Task: estimate the GGA-PBE result for Na2Ca8Pb3Bi2 (I4/mmm).
Answer: theoretical energy gap 0.6 eV

Q: What does LDA give for rhombohedral AgCrSSe (R3m, No. 160) (+1.5% uniaxial strain along [0001], other dimensions held)?
A: The theoretical energy gap is 0.3 eV.